{"formula": "FeCoGe₂", "sg": "P3̄m1", "xc": "r2SCAN meta-GGA", "magnetic moment [μB per formula unit]": 0.00}
{"formula": "Ca₂PI", "sg": "R3̄m", "xc": "r2SCAN+rVV10", "magnetic moment [μB per formula unit]": 0.00}
{"formula": "RhSiTe", "sg": "Pbca", "xc": "r2SCAN+rVV10", "magnetic moment [μB per formula unit]": 0.00}
{"formula": "K₂CuCl₂F₂", "sg": "I4/mmm", "xc": "r2SCAN meta-GGA", "remark": "the magnetic order is undecided", "magnetic moment [μB per formula unit]": 1.00}
{"formula": "Ba₅Ge₅N₂", "sg": "Imm2", "xc": "r2SCAN+rVV10", "magnetic moment [μB per formula unit]": 0.00}
{"formula": "CuMn₁₅Se₁₅Br", "sg": "Cm", "xc": "HSE06 hybrid DFT", "magnetic moment [μB per formula unit]": 5.00}
{"formula": "CoCrB₂O₆", "sg": "C2/c", "xc": "r2SCAN+U", "remark": "the magnetic order is undecided", "magnetic moment [μB per formula unit]": 3.0}
{"formula": "CoCu2", "sg": "P-3m1", "xc": "GGA-PBEsol", "magnetic moment [μB per formula unit]": 1.46}
{"formula": "Gd₃Sb₅O₁₂", "sg": "I4̄3m", "xc": "r2SCAN meta-GGA", "magnetic moment [μB per formula unit]": 7.0}
{"formula": "TiVB", "sg": "P6̄2m", "xc": "r2SCAN meta-GGA", "magnetic moment [μB per formula unit]": 0.00}
{"formula": "LiOsCl6", "sg": "P-1", "xc": "optPBE-vdW", "magnetic moment [μB per formula unit]": 0.00}
{"formula": "ScCo2Sn", "sg": "Fm-3m", "xc": "MS1", "remark": "other calculations of this phase find no net moment", "magnetic moment [μB per formula unit]": 1.49}
{"formula": "CuZn₁₅Sn₁₆Sb₃₂", "sg": "P4̄", "xc": "HSEsol", "magnetic moment [μB per formula unit]": 0.00}
{"formula": "Sr₃Ag₈", "sg": "Immm", "xc": "r2SCAN meta-GGA", "magnetic moment [μB per formula unit]": 0.00}
{"formula": "BeAlVO₄", "sg": "P4₁22", "xc": "r2SCAN meta-GGA", "magnetic moment [μB per formula unit]": 0.00}
{"formula": "LiCuP₃O₉", "sg": "P2₁2₁2₁", "xc": "r2SCAN+U", "magnetic moment [μB per formula unit]": 0.00}
{"formula": "CaSnTe2", "sg": "R-3m", "xc": "r2SCAN+rVV10", "magnetic moment [μB per formula unit]": 0.00}
{"formula": "CuZn(OH)₃Cl", "sg": "P2₁/m", "xc": "r2SCAN+U+rVV10", "magnetic moment [μB per formula unit]": 0.00}
{"formula": "BaSr₂PN", "sg": "P6₃/mmc", "xc": "r2SCAN meta-GGA", "magnetic moment [μB per formula unit]": 0.00}
{"formula": "Cd31CrO16Te16", "sg": "C2", "xc": "r2SCAN meta-GGA", "remark": "the magnetic order is undecided", "magnetic moment [μB per formula unit]": 3.85}
{"formula": "SnV2O5", "sg": "Cc", "xc": "r2SCAN+U+rVV10", "magnetic moment [μB per formula unit]": 0.00}
{"formula": "KGaTa₃WTe₄", "sg": "Immm", "xc": "r2SCAN+rVV10", "magnetic moment [μB per formula unit]": 0.00}
{"formula": "BaCaIrH₇", "sg": "P3m1", "xc": "GGA-PBE", "magnetic moment [μB per formula unit]": 0.00}
{"formula": "Heusler alloy Ru₂TiGe", "xc": "r2SCAN meta-GGA", "magnetic moment [μB per formula unit]": 0.00}